Calculations on LiNbO2 (P63/mmc) (gap: HSE06) with the Bethe-Salpeter equation (on r2SCAN's bands) yield a binding energy of the lowest singlet exciton by the Bethe-Salpeter equation of 0.182 eV, a height of the first bright exciton above the lowest singlet of 0.000 meV, a separation of the lowest singlet from the first that isn't dark of 0.000 meV, a total oscillator strength of the first bright exciton of 1.99 per nm³, a best-polarised oscillator strength of the first bright exciton of 3.0 per nm³ and a height of the lowest singlet exciton above the lowest triplet of 57.5 meV.

With the Bethe-Salpeter equation (on r2SCAN's bands), we obtain for rutile TiO2 (P42/mnm) a binding energy of the lowest singlet exciton by the Bethe-Salpeter equation of 0.229 eV, a separation of the lowest singlet from the first that isn't dark of 172 meV and a height of the lowest singlet exciton above the lowest triplet of 5.1 meV. Measurements on it find an exciton binding energy of 4 meV, or 0.004 eV (rutile, 1.6 K, approximate, 1s exciton peak below main edge, wavelength-modulated optical absorption).